Computed values

| formula | space group | method | volume of the conventional unit cell (14 atoms) [Å³] |
|---|---|---|---|
| orthorhombic Sr2Ni3Si2 | Pmma, no. 51 | DFT (r2SCAN) | 265.7 |